{"compound": "rhombohedral NbHS2", "space_group": "R3m", "method": "rev-vdW-DF2", "magnetic moment per formula unit [μB]": 0.00}
{"compound": "Zr5Fe4Rh", "space_group": "P4/mmm", "method": "DFT-LDA", "magnetic moment per formula unit [μB]": 0.92}
{"compound": "YBi3S6", "space_group": "P21/m", "method": "r2SCAN+rVV10", "magnetic moment per formula unit [μB]": 0.00}
{"compound": "monoclinic CH2NCl5", "space_group": "P21/m", "method": "r2SCAN+D4", "magnetic moment per formula unit [μB]": 0.00}
{"compound": "tetragonal Mn8PdAu", "space_group": "P4/mmm", "method": "r2SCAN meta-GGA", "magnetic moment per formula unit [μB]": 0.00}
{"compound": "tetragonal Fe4PtPd3", "space_group": "P4/mmm", "method": "r2SCAN meta-GGA", "magnetic moment per formula unit [μB]": 14.00}
{"compound": "orthorhombic PdInSb", "space_group": "Cmce", "method": "r2SCAN meta-GGA", "magnetic moment per formula unit [μB]": 0.00}
{"compound": "Ag2S2O7", "space_group": "P-1", "method": "r2SCAN meta-GGA", "magnetic moment per formula unit [μB]": 0.00}